Calculated properties

(110)-oriented Ti2WRh surface (P4/mmm), film thickness 4.4 Å; r2SCAN+rVV10; work function Φ 4.20 eV
(001)-oriented tetragonal perovskite SrHfO3 surface, top layer HfO2, then SrO, from the bulk band edges; hybrid DFT (HSE06); surface ionization energy 6.28 eV
Sr2EuCu2RuO8 (P4/mmm); r2SCAN+U; energy above hull (E_hull) 12 meV atom⁻¹; ρ_calc 6.61 g/cm^3
V3(PO4)2 (P21/c); r2SCAN+U; normalized volume derivative of the magnetic moment, (V/M)(dM/dV) 0.13; bulk modulus B 47.3 GPa
RuPt3 (P4/nmm); DFT (r2SCAN); modulus of rigidity 91 GPa; Young's modulus 247 GPa
C15 ZrZn2; DFT (r2SCAN); modulus of rigidity 73 GPa; Young's modulus 180 GPa
V6PtSb (Pm-3); DFT (r2SCAN); plasma energy 1.29 eV; √⟨v_F²⟩ 0.98 ×10⁵ m/s; ρ·λ 31.9 ×10⁻¹⁶ Ω m²
CaTaO2N (I4/mcm); DFT (r2SCAN); energy separation between the two highest valence bands 0.40 eV
Cu3AsSe3S (Cm), 300 K; DFT (r2SCAN); cubic anharmonicity of the forces at classical thermal amplitudes as a percentage of the harmonic term 25; percentage of the inverse lifetime of heat-carrying phonons due to four-phonon collisions 12; percentage of κ_lat carried by phonon coherences 3
TlSbSe2 (P21/m); r2SCAN+rVV10; stiffness matrix element C11 56.1 GPa; stiffness matrix element C12 36.2 GPa; stiffness matrix element C13 13.6 GPa; stiffness matrix element C22 73.7 GPa; stiffness matrix element C23 10.0 GPa; stiffness matrix element C33 50.2 GPa
RbPuO3(SeO3) (P1); r2SCAN+U; V_zz(Rb) 2.39 ×10²¹ V/m²; rubidium electric field gradient (EFG) asymmetry parameter 0.52; magnitude of C_Q(Rb) 7.72 MHz; highest pure quadrupole resonance frequency of rubidium 4.03 MHz; V_zz(Se) -33.2 ×10²¹ V/m²; selenium electric field gradient (EFG) asymmetry parameter 0.23
K2Au2P2Se6 (C2/m), valence-band holes; HSE06+SOC; S at carrier concentration 1e+18 cm⁻³ and T = 600 K 656 μV K⁻¹; S at carrier concentration 1e+19 cm⁻³ and T = 600 K 458 μV K⁻¹; S at carrier concentration 1e+20 cm⁻³ and T = 600 K 262 μV K⁻¹; S at carrier concentration 1e+21 cm⁻³ and T = 600 K 84 μV K⁻¹
MoFeRh6 (P4/mmm); DFT (r2SCAN); d_NN(Mo–Rh) 2.68 Å; nearest-neighbour spacing d(Rh–Rh) 2.68 Å; d_NN(Fe–Rh) 2.69 Å
C9H4ClErN2O8 (P-1); r2SCAN+rVV10; volume per atom 11.1 Å3/atom
CuSiO3 (Pmma), -1% biaxial strain in the (001) plane; r2SCAN+D3(BJ) (remark: not the ground state; without LO-TO splitting); highest Γ-point phonon frequency 1092 cm-1
C8H7KS2 (P21/c); r2SCAN+rVV10; ρ_calc 1.52 g/cm^3
ordered In0.75Ga0.25Sb (I-42m); r2SCAN+rVV10; volume per atom 33.0 Å3/atom
SrIn4S7 (Pmmn); r2SCAN+rVV10; hole effective mass along the a axis 0.61 m_0; m_h* (∥ c) 2.2 m_0; b-axis hole mass m_h,b 3.9 m_0
(100)-oriented Mo2FeB2 surface (P4/mbm), top layer a half-occupied layer of Fe, then B; DFT (r2SCAN); Fe surface-atom displacement along the outward normal, referenced to the slab center -0.07 Å
Tl3I2Br (Immm); r2SCAN+rVV10; stiffness matrix element C44 1.4 GPa; stiffness matrix element C55 22.6 GPa; stiffness matrix element C66 2.1 GPa
Sr2Al2O5 (Pbca); DFT (r2SCAN); magnetization M 0.00 Bohr magnetons per atom
Cs2YP2S7 (C2); DFT (r2SCAN); r2SCAN-calculated gap in the absence of spin-orbit effects 2.60 eV
Ca4O3F2 (C2/m), electrons; r2SCAN+SOC; maximum PF/τ at room temperature 6.2 ×10¹⁰ W/(m K² s); maximum PF/τ at 600 K 18 ×10¹⁰ W/(m K² s); maximum PF/τ at 900 K 31 ×10¹⁰ W/(m K² s)
Hf2Ti2Si3 (C2/m); DFT (r2SCAN); volume per atom 16.6 Å3/atom
RbLiMoO4 (Cc), Rb vacancy (V(Rb)); r2SCAN with HSE06 band edges (remark: further charges may be stable); acceptor ionization energy (0/-) 1.50 eV; transition level ε(0/-) measured down from the CBM 4.63 eV
fergusonite GdNbO4; mBEEF; maximum spin magnetic moment on a single atom 6.823 Bohr magnetons
MgC2O4·2H2O (Fddd); r2SCAN+rVV10; magnitude of C_Q(H) 0.242 MHz; highest pure quadrupole resonance frequency of hydrogen 0.189 MHz; V_zz(C) 3.66 ×10²¹ V/m²; carbon electric field gradient (EFG) asymmetry parameter 0.26
(102)-oriented ScNi4P3 surface (Pnma); DFT (r2SCAN); surface energy per unit area 1.50 J/m^2
W2MoCrN4 (P-6); DFT (r2SCAN) (remark: doubtful); calculated band gap 0.00 eV
rhombohedral LaAlO3, N-F pair (N(O)–F(O)); DFT (r2SCAN); minimum computed energy of the pair at 3.57 Å relative to the pair at its shortest separation (total charge 0) 0.09 eV; minimum computed energy of the pair at 4.03 Å relative to the pair at its shortest separation (total charge 0) 0.11 eV; minimum computed energy of the pair at 4.56 Å relative to the pair at its shortest separation (total charge 0) 0.08 eV; minimum computed energy of the pair at 4.74 Å relative to the pair at its shortest separation (total charge 0) 0.08 eV; minimum computed energy of the pair at 4.93 Å relative to the pair at its shortest separation (total charge 0) 0.09 eV; minimum computed energy of the pair at 5.36 Å relative to the pair at its shortest separation (total charge 0) 0.07 eV
C22H32N4O4 (P-1); r2SCAN+rVV10; stiffness matrix element C44 7.9 GPa; stiffness matrix element C55 4.2 GPa; stiffness matrix element C66 5.3 GPa; stiffness matrix element C14 -0.7 GPa; stiffness matrix element C15 -0.4 GPa; stiffness matrix element C16 -3.7 GPa
CuNi3V4O14 (P1); DFT (r2SCAN); volume per atom 13.1 Å3/atom